Calculated properties

When an In-site vacancy in CuInGeSe₄ (I4̄) (under the most favorable growth conditions for the defect) is calculated with r2SCAN+rVV10 with HSE06 band edges (remark: further charges may be stable), the formation energy with the Fermi level at midgap is 1.93 eV.
When a substitutional Al impurity at the Si site in Na₂MgSi₅O₁₂ (P2/c) (defect at 2f (0.5, 0.85, 0.25), synthesis conditions under which it forms most readily) is calculated with r2SCAN with HSE06 band edges (remark: further charges may be stable), the formation energy with the Fermi level at midgap is -1.04 eV.
When a substitutional F impurity at the Se site in Mg₂Cd₂TeSe₃ (C2) (4c site (0.25, 0.24, 0.26), most favorable growth conditions for this defect) is calculated with r2SCAN+rVV10 with HSE06 band edges, the formation energy with the Fermi level at midgap is 1.11 eV.
We ran r2SCAN+rVV10 with HSE06 band edges on a Te-on-Zn antisite in MgZnTe₂ (P4̄m2) (under the most favorable growth conditions for the defect) (remark: further charges may be stable) and found that its formation energy with the Fermi level at midgap is 1.62 eV.
We ran r2SCAN with HSE06 band edges on a substitutional Al impurity at the Mg site in BaSr₂MgSi₂O₈ (P3̄m1) (under the most favorable growth conditions for the defect) (remark: further charges may be stable) and found that its formation energy with the Fermi level at midgap is -0.12 eV.
We ran r2SCAN with HSE06 band edges on a substitutional N impurity at the O site in Ca₂BiO₂(AsO₄) (Cmc2₁) (4a site (0, 0.18, 0.76), most favorable growth conditions for the defect) and found that its formation energy with the Fermi level at midgap is 2.56 eV.
When a substitutional Cl impurity at the O site in α-LaB₃O₆ (8f site at (0.2, 0.42, 0.5), most favorable growth conditions for the defect) is calculated with r2SCAN with HSE06 band edges, the formation energy with the Fermi level at midgap is 2.08 eV.
We ran r2SCAN with HSE06 band edges on Ba vacancy in Ba2Y2O5 (C2/m) (in the growth that favours it most) (remark: further charges may be stable) and found that its formation energy with the Fermi level at midgap is -0.14 eV.
When Sn vacancy in Cu2HgSnSeS3 (Cm) (in the growth that favours it most) is calculated with r2SCAN with HSE06 band edges (remark: further charges may be stable), the formation energy with the Fermi level at midgap is 2.81 eV.
When Fe on Ga's site in Ga2SbP (I-42d) (in the growth that favours it most) is calculated with r2SCAN with HSE06 band edges, the formation energy with the Fermi level at midgap is 1.08 eV.
When a Ba-site vacancy in Ba₂GeO₄ (P2₁/c) (4e (0.32, 0.66, 0.58), under optimal growth conditions for forming this defect) is calculated with r2SCAN with HSE06 band edges, the formation energy with the Fermi level at midgap is 0.01 eV.
When La vacancy in La3BO3N2 (Pnma) (site 4c at 0.13 0.25 0.73, in the growth that favours it most) is calculated with r2SCAN with HSE06 band edges, the formation energy with the Fermi level at midgap is 6.03 eV.
When a substitutional F impurity at the O site in Ba₂HfO₄ (I4/mmm) (4e (0, 0, 0.16), under optimal growth conditions for forming this defect) is calculated with r2SCAN with HSE06 band edges, the formation energy with the Fermi level at midgap is -1.10 eV.
When interstitial H in LiGaW2O8 (P2/c) (in the growth that favours it most) is calculated with r2SCAN with HSE06 band edges (remark: further charges may be stable), the formation energy with the Fermi level at midgap is -0.37 eV.
We ran r2SCAN with HSE06 band edges on a substitutional Li impurity at the Zn site in Zn₃Se₂S (Cc) (4a site (0, 0.08, 0), most favorable growth conditions for the defect) and found that its formation energy with the Fermi level at midgap is -0.08 eV.
When a Cd-site vacancy in MgHg₂Cd₂Te₅ (I4̄m2) (under the most favorable growth conditions for the defect) is calculated with r2SCAN+rVV10 with HSE06 band edges (remark: further charges may be stable), the formation energy with the Fermi level at midgap is 1.23 eV.
We ran r2SCAN+rVV10 with HSE06 band edges on a substitutional Br impurity at the S site in Pd₃P₂S₈ (P3̄m1) (2d position, fractional coordinates 1/3, 2/3, 0.6, growth conditions that best promote this defect) (remark: further charges may be stable) and found that its formation energy with the Fermi level at midgap is 1.27 eV.
We ran r2SCAN+rVV10 with HSE06 band edges on Se on As's site in K3Al2As3 (P21/m) (site 2e at 0.67 0.25 0.26, in the growth that favours it most) and found that its formation energy with the Fermi level at midgap is 0.48 eV.
When interstitial O in MgSO4·H2O (C2/c) (in the growth that favours it most) is calculated with r2SCAN with HSE06 band edges, the formation energy with the Fermi level at midgap is 3.01 eV.
We ran r2SCAN+rVV10 with HSE06 band edges on H in an interstitial position in 3R-WS₂ (R3m) (under the most favorable growth conditions for the defect) and found that its formation energy with the Fermi level at midgap is 2.29 eV.
We ran r2SCAN with HSE06 band edges on H in an interstitial position in monoclinic GaAlO₃ (under the most favorable growth conditions for the defect) (remark: further charges may be stable) and found that its formation energy with the Fermi level at midgap is 0.64 eV.
When Se vacancy in Mg2SeS (P3m1) (in the growth that favours it most) is calculated with r2SCAN with HSE06 band edges, the formation energy with the Fermi level at midgap is 1.21 eV.
We ran r2SCAN with HSE06 band edges on an As self-interstitial in chalcopyrite BeGeAs₂ (under the most favorable growth conditions for the defect) and found that its formation energy with the Fermi level at midgap is 3.86 eV.
We ran r2SCAN with HSE06 band edges on a substitutional Cl impurity at the O site in B-type Sc₂O₃ (2a site (0, 0, 0), most favorable growth conditions for the defect) (remark: further charges may be stable) and found that its formation energy with the Fermi level at midgap is 0.28 eV.